DFT results

Al₈Cr₇Se₂₀ (space group R3m, no. 160); r²SCAN+rVV10; exfoliation energy 15.9 meV/Å²
Ba₂SiSb₄ (space group I4̄2d, no. 122), temperature: 300, bands: hse06, carriers: electrons, doping: 19; AMSET without the carriers' screening of phonons (r²SCAN's bands fitted to HSE06's, with spin-orbit coupling); Seebeck coefficient with 10¹⁹ electrons per cm³ at 300 K by AMSET -319 μV/K; peak power factor with electrons at 300 K by AMSET 11.8 μW/(cm K²); peak power factor with electrons at 300 K by AMSET along the best axis 13.1 μW/(cm K²); ratio of the best axis's peak power factor with electrons at 300 K by AMSET to the worst axis's at that doping 1.5; peak figure of merit with electrons at 300 K for an assumed lattice 0.25